First-principles data

[r²SCAN+rVV10] Bi₂Te₃ (bismuth telluride) (C2/m): occupied Te 5p band center relative to the valence band maximum = -2.00 eV